## Cs₂PtBr₃Cl (Amm2, no. 38)
r²SCAN+rVV10 results
electric field gradient (EFG) V_zz at cesium nuclei: -4.76 ×10²¹ V/m²
asymmetry parameter η of the Cs EFG tensor: 0.95
magnitude of the Cs quadrupole coupling constant: 0.395 MHz
maximum cesium nuclear quadrupole resonance (NQR) frequency: 0.076 MHz
electric field gradient (EFG) V_zz at chlorine nuclei: 19.2 ×10²¹ V/m²
asymmetry parameter η of the Cl EFG tensor: 0.19

## Sc2Ni6C (Fm-3m)
r2SCAN results
electric field gradient (EFG) V_zz at scandium nuclei: 0.00 ×10²¹ V/m²
electric field gradient (EFG) V_zz at nickel nuclei: -0.75 ×10²¹ V/m²
asymmetry parameter η of the Ni EFG tensor: 0.00
magnitude of the Ni quadrupole coupling constant: 2.95 MHz
maximum nickel nuclear quadrupole resonance (NQR) frequency: 1.48 MHz
electric field gradient (EFG) V_zz at carbon nuclei: 0.00 ×10²¹ V/m²

## Hf₃C₂As (P6₃/mmc, no. 194)
r2SCAN results
electric field gradient (EFG) V_zz at carbon nuclei: 0.28 ×10²¹ V/m²
asymmetry parameter η of the C EFG tensor: 0.00
electric field gradient (EFG) V_zz at arsenic nuclei: -2.62 ×10²¹ V/m²
asymmetry parameter η of the As EFG tensor: 0.00
magnitude of the As quadrupole coupling constant: 19.7 MHz
maximum arsenic nuclear quadrupole resonance (NQR) frequency: 9.85 MHz

## rhombohedral double perovskite Sr₂CrOsO₆
r²SCAN+U results
electric field gradient (EFG) V_zz at strontium nuclei: 1.37 ×10²¹ V/m²
asymmetry parameter η of the Sr EFG tensor: 0.00
magnitude of the Sr quadrupole coupling constant: 10.1 MHz
maximum strontium nuclear quadrupole resonance (NQR) frequency: 1.68 MHz
electric field gradient (EFG) V_zz at chromium nuclei: 0.099 ×10²¹ V/m²
asymmetry parameter η of the Cr EFG tensor: 0.00